Simulation summary

Crystal; Space group; Case; Method; Remark; Result
La6GaTe5 (lanthanum gallium telluride); C2/m, No. 12; -; r2SCAN+rVV10; -; density of states at the Fermi level with spin-orbit coupling 0.50 per eV per atom
Mg6SeS5; C2/m; Eu on Mg's site, site 8j at 0.24 0.33 0.75, in the growth that favours it most; r2SCAN with HSE06 band edges; -; E_form (E_F at midgap) 1.02 eV
Tm2Fe2Si2C; C2/m, No. 12; -; r2SCAN meta-GGA; -; "plasma frequency ω_p 1.58 eV; √⟨v_F²⟩ 2.11 ×10⁵ m/s; ρ_0λ product 46.2 ×10⁻¹⁶ Ω m²; lowest free-carrier plasma energy 1.28 eV; highest plasma frequency ω_p in any direction 1.77 eV; resistivity × MFP along the best axis 37.0 ×10⁻¹⁶ Ω m²"
TlBaLaSc2Se2S4; Cc; (11-1) surface; r2SCAN meta-GGA; -; surface formation energy 0.48 J m-2
CdBe2S3 (cadmium beryllium sulfide); Cmc2_1, No. 36; -; r2SCAN meta-GGA; -; "ρ_calc 3.61 g/cc; energy relative to competing phases 28 meV per atom; atomisation energy per atom 3.98 eV per atom"
InAlSeS2; Cmc2_1, No. 36; conduction electrons; HSE06+SOC; -; "peak relaxation-time-normalized power factor at 300 K with S at least 100 μV K⁻¹ in absolute value 2.0 ×10¹⁰ W/(m K² s); peak relaxation-time-normalized power factor at 600 K with S at least 100 μV K⁻¹ in absolute value 7.1 ×10¹⁰ W/(m K² s)"
MnIr; P-6m2; double counting: fixed, bands: r2scan, kelvin: 600; r2SCAN+DMFT at 600 K with a fixed double counting; -; DMFT magnetic-ion character of the band-edge states (lesser of the two edge values, 0 if there is no gap or a broad band defines it) 0.00 %
Ba3NiSb2O9; P6_3/mmc, No. 194; (0001) face, top layer a half-occupied layer of Ni, then BaO3, from the bulk band edges; r2SCAN+U; -; surface electron affinity 1.99 eV
KAgBr2 (potassium silver bromide); P4/nmm, No. 129; -; DFT (PBEsol); doubtful; hole effective mass (harmonic mean over directions) 0.963 m0
Ba2ZnAsN; P2_1/m, No. 11; -; r2SCAN+rVV10 and r2SCAN; -; "strongest infrared line wavenumber 543 cm^-1; intensity of the strongest IR band 1328 km/mol; infrared intensity sum 3874 km/mol; highest LO frequency of the IR-active modes 604 cm^-1"
rock-salt magnesium telluride; -; -; r2SCAN+rVV10; -; total magnetic moment per atom 0.00 μB/atom
BiV2SbO8; C2, No. 5; carriers: holes; HSE06 hybrid DFT; -; "HSE06 hole effective mass along the lightest direction 0.78 m0; HSE06-calculated hole mass m_h along the highest-mass direction 3.19 m0; assured hole density-of-states effective mass (HSE06) 3.00 m0; hole Fermi surface complexity factor (HSE06) 6.0; assured HSE06 complexity factor for holes 3.3; smallest HSE06 direct gap between the top two valence bands near the band edge 0.86 eV"
Ta2V4Ge3C3; C2/c, No. 15; -; r2SCAN meta-GGA; -; formation enthalpy -0.53 eV per atom
Ca3MgMo4O16; C2; +3% shear strain between [001] and [010]; DFT (PBEsol); -; calculated band gap E_g 2.81 eV
a-Al2O3 with a MnW metal gate; -; -; r2SCAN with HSE06 band edges; "a learned potential made the glass; doubtful"; Schottky barrier to the valence band 4.28 eV
La6GeSb5; C2/m; -; r2SCAN+rVV10; -; "5d-projected electron count per La site in the occupied bands 2.0; 4f-projected electron count per La site in the occupied bands 0.1; occupied La 4f band center relative to the Fermi level -0.85 eV; 4s-projected electron count per Ge site in the occupied bands 1.5; occupied Ge 4s band center relative to the Fermi level -6.93 eV; 4p-projected electron count per Ge site in the occupied bands 3.1"